Computed values

crystal	space group	system	measured	method	remark	result
Cr1 Li1 O4 Rb1	P31c, #159	-	-	DFT-r2SCAN	-	distance to the convex hull 0.0 meV atom⁻¹; E_coh per atom 4.61 eV per atom; mass density 3.02 g/cm3
SrPt2B2C	I4/mmm	-	-	DFT-r2SCAN	-	Sr 4d PDOS at EF (states/eV/Sr atom) 0.12; Pt 5d PDOS at EF (states/eV/Pt atom) 0.11; B 2p PDOS at EF (states/eV/B atom) 0.087; C 2p PDOS at EF (states/eV/C atom) 0.073
WMoSe4	P-6m2	Mo vacancy	-	r2SCAN+rVV10 with HSE06 band edges	-	donor level (+1/0) above Ev 0.04 eV; donor level (+1/0) below Ec 1.38 eV; acceptor level (0/-1) above Ev 0.41 eV; acceptor level (0/-1) below Ec 1.01 eV; double acceptor level (-1/-2) above Ev 1.00 eV; double acceptor level (-1/-2) below Ec 0.42 eV
Ta3 W2 Zr1	P4/mmm, #123	+2% uniaxial strain along [001]	-	EAM (force field)	-	wavenumber of the lowest-lying optical phonon at the Brillouin zone centre (negative if imaginary) 77.79 cm-1
Ni2 Sb2 Ta1	Pnma, #62	-	-	r2SCAN+rVV10	-	CIELAB lightness L* 76; a* value -3; CIE 1976 b* coordinate -1; CIELAB chroma C* 3
Bi1 Fe1 Se5 Sr2	Pnma, #62	-	-	r2SCAN+rVV10	-	bulk modulus K 39 GPa
Co1 Mg1 Rh1 Sn1	F-43m, #216	-	-	DFT-r2SCAN	-	shear modulus 70.8 GPa; Young's modulus 180 GPa; Poisson ratio 0.27; mass density 8.37 g/cm3; bulk modulus B 134 GPa; elastic anisotropy index Aᵁ 0.66
BeAlSiO4(OH)	P21/c	electrons	-	r2SCAN + spin-orbit coupling	-	thermoelectric power (TEP) at 300 K with doping of 1e+18 per cubic centimetre -398 μV K⁻¹; thermoelectric power (TEP) at 300 K with doping of 1e+19 per cubic centimetre -208 μV K⁻¹; thermoelectric power (TEP) at 300 K with doping of 1e+20 per cubic centimetre -67 μV K⁻¹
Sr3AsN	Imma	-	-	r2SCAN+rVV10	-	formation energy per atom -1.13 eV per atom
Ce1 In1 Pt4	F-43m, #216	-	-	DFT-r2SCAN	-	nearest-neighbour Pt–Pt distance 2.68 Å; dNN(Ce–Pt) 3.16 Å; dNN(Pt–In) 3.16 Å
beta-LiFePO4	-	at 300 K	-	r2SCAN+U	-	lattice thermal conductivity κL in the a direction 6.5 W/m·K; κ_lat (b axis) 6.7 W/m·K; lattice part of the thermal conductivity along c 6.9 W/m·K
In2 Se1 Te3 Zn1	P1, #1	F substitutional on Te (F_Te), site 1a at 0.64 0.14 0.26	-	DFT-HSE06	-	transition level (+1/-1) above Ev 1.02 eV; transition level (+1/-1) below Ec 0.63 eV
Ge1 Si3 Ti4	P2_1/m, #11	-	-	DFT-r2SCAN	-	electron-phonon interaction constant λel-ph 0.12; relative contribution of the three lowest phonon branches to λ 8 %; critical temperature for superconductivity 0.00 K; superconducting Tc from anisotropic theory 0.00 K; renormalized Sommerfeld coefficient γ0(1 + λep) 4.9 mJ/(K² mol of formula units); D(EF) including both spins 0.23 per eV per atom
Cu3SnSeS3	Cm	-	-	DFT-r2SCAN	metallic, and in good metals electrons carry most of the heat	K/μ 2.79; longitudinal elastic wave velocity (vl) 4.76 km s⁻¹; shear wave velocity 2.34 km s⁻¹; Debye velocity 2.63 km s⁻¹; Debye temp. 289 K; κ_min 0.72 W/m·K
Cm2CF2	P-3m1, #164	-	-	r2SCAN shifted to the HSE06 gap	-	calculated optical absorption onset relative to Eg 0.06 eV; direct absorption edge (α = 10 μm⁻¹) 1.98 eV; 589 nm absorption coefficient due to k-conserving transitions 14 per μm; ideal solar cell efficiency for a 0.5 μm thick absorber with direct absorption only 26.4 %
CuSnSbTe3	P21/m	-	-	r2SCAN+rVV10	-	zz component of the Sb electric-field-gradient tensor in its principal axis system -2.96 ×10²¹ V/m²; electric field gradient asymmetry η at the antimony nucleus 0.18; Sb quadrupolar coupling constant CQ (absolute value) 38.9 MHz; position of the highest-frequency peak in the antimony NQR spectrum 11.6 MHz
film of Pt2Ge(10-10) on MnPd(110)	-	-	-	r2SCAN+rVV10	-	work of separation 3.34 J/m^2; shortest distance across the interface 2.57 Å; ΔΦ (Pt2Ge relative to MnPd) 0.84 eV
Ga1 Ni1 Te1	R-3m, #166	-	-	r2SCAN+rVV10	-	calculated single-layer band gap 0.00 eV
Ag1 La1 O8 W2	C2/m, #12	-	-	DFT-r2SCAN	-	CB effective mass me* at 5° from the a* direction 1.0 mₑ; me* along b 2.5 mₑ; conduction-band effective mass at 5° from the c axis 4.5 mₑ
O6 Th1 Ti1 Zr1	Cm, #8	+1.6% uniaxial strain along [100], other dimensions held	-	HSE06+BSE	doubtful	Eb^exc of the direct-exciton ground state 0.908 eV; lowest optically allowed excitonic transition energy 4.196 eV; refractive index at 589 nm including excitonic effects 2.215
Li1 Ni4 O12 Tl4	P1, #1	-	-	r2SCAN+U	-	fully spin-polarised energy range at the top of the valence band 0.56 eV; opposite-spin conduction band edge above the CBM 0.51 eV
La2 Ni3 Sb4 Zn1	P-4m2, #115	+1% uniaxial strain along [110], other dimensions held	-	PET-OMat-S (machine-learned potential)	-	elastic strain energy 0.798 meV atom⁻¹; uniaxial stress (+ tensile, − compressive) 1.185 GPa
Ag1 Al2 Pd1 Ta2	C2/m, #12	-	-	SevenNet-l3i5 (machine-learned potential)	without LO-TO splitting	highest Γ-point phonon frequency 481 cm-1
VF5	P21	-	VF5 (orthorhombic, Pnma): formation enthalpy -1481 kJ/mol	r2SCAN+rVV10	-	formation energy per atom -2.95 eV per atom
smirnite (Bi2O2(TeO3))	-	-	-	r2SCAN and r2SCAN+rVV10	-	highest polar LO phonon frequency 767 cm-1
C12H12BN8O4PbRe	P-1, #2	-	-	r2SCAN+rVV10	-	per-atom electron population of the occupied B(2p) states 1.5; centroid of the occupied B 2p PDOS (E_VBM = 0) -6.83 eV; per-atom electron population of the occupied C(2p) states 2.7; centroid of the occupied C 2p PDOS (E_VBM = 0) -4.90 eV; per-atom electron population of the occupied O(2p) states 4.7; centroid of the occupied O 2p PDOS (E_VBM = 0) -2.96 eV
hexagonal perovskite Ba3MgSb2O9	-	-	-	AMSET (on r2SCAN's bands)	-	electron drift mobility in the photodiode 35.5 cm²/Vs; hole drift mobility in the photodiode 3.5 cm²/Vs
Rb2ReI2Br4	I4/m	-	-	r2SCAN+rVV10	-	CBM effective mass 3.80 mₑ
hexagonal MoS2(0001) covered by cubic CdSe(111)A	-	-	-	r2SCAN+rVV10 with HSE06 band edges	-	barrier height for holes going from CdSe to MoS2 0.45 eV; barrier height for electrons going from MoS2 to CdSe 0.39 eV
As2 O6 Ti1 Zn1	Pm, #6	-	-	DFT-r2SCAN	-	average QTAIM charge of Zn 1.39 e; average QTAIM charge of Ti 2.33 e; average QTAIM charge of As 1.81 e; average QTAIM charge of O -1.22 e
film of Cu(100) on La4Ti3O12(10-14)	-	-	-	r2SCAN+rVV10	-	shortest distance across the interface 2.00 Å; interfacial dipole energy 1.55 eV
Co4 Pd1 Zn5	P2_1, #4	-	-	DFT-r2SCAN	-	largest atom-resolved magnetic moment 1.77 μ_B; saturation magnetization 0.59 T; absolute DOS spin polarization at EF 34 %; FM stabilisation energy against the most favourable competing order 38 meV per magnetic atom